Simulation summary

compound; symmetry; theory; volume [A^3/atom]
SnBi4O7; P-3m1; rVV10; 17.3
Au3TaSe4; Ima2; DFT (r2SCAN); 25.3